monoclinic MgGeF4 (space group C2) / r2SCAN+rVV10 / Vzz(Ge): -18.6 ×10²¹ V/m² / ηQ(Ge): 0.39 / Ge quadrupolar coupling constant CQ (absolute value): 88.2 MHz / frequency of the uppermost Ge NQR line: 14.5 MHz
Ca4SnS5 (space group I4), electrons / HSE06 + SOC / 900 K Seebeck coefficient when doped to 1e+18 carriers per cubic centimeter: -720 uV/K / 900 K Seebeck coefficient when doped to 1e+19 carriers per cubic centimeter: -522 uV/K / 900 K Seebeck coefficient when doped to 1e+20 carriers per cubic centimeter: -324 uV/K / 900 K Seebeck coefficient when doped to 1e+21 carriers per cubic centimeter: -123 uV/K
Ta2AgAl3 (space group P63/mmc), neutral Ag-on-Ta antisite, 36-atom cell / HSE / D(E) averaged from about 0.4 eV below to about 0.4 eV above EF: 0.254 states/eV per atom
CsBi2CuBr8 (space group P-1) / r2SCAN+rVV10 / E_above_hull: 87 meV/atom / cohesive energy (E_coh): 2.71 eV per atom / density: 4.73 g/cc / E_form (SOC): -0.829 eV per atom
orthorhombic niobium vanadium oxide (NbVO5) (space group Pnma), hole transport / HSE06 + SOC / 600 K Seebeck coefficient when doped to 1e+18 carriers per cubic centimeter: 745 uV/K / 600 K Seebeck coefficient when doped to 1e+19 carriers per cubic centimeter: 547 uV/K / 600 K Seebeck coefficient when doped to 1e+20 carriers per cubic centimeter: 349 uV/K / 600 K Seebeck coefficient when doped to 1e+21 carriers per cubic centimeter: 157 uV/K
orthorhombic barium tin sulfide (Ba2SnS4) (space group Ama2) / r2SCAN+rVV10 and r2SCAN (remark: signs depend on the cell's orientation) / piezoelectric constant e15: -0.39 C/m2 / piezoelectric constant e24: 0.10 C/m2 / piezoelectric constant e31: -0.30 C/m2 / piezoelectric constant e32: -0.04 C/m2 / piezoelectric constant e33: 0.25 C/m2
Sr29La2O32 (space group I4/mmm), elements: metals / r²SCAN / lowest E_f (antisite pair): 0.14 eV
monoclinic BiVO4(010) on top of orthorhombic CaSO4(010) / r2SCAN+rVV10 with HSE06 band edges / band offset VBM(film) − VBM(substrate): 0.730 eV / band offset CBM(film) − CBM(substrate): -4.35 eV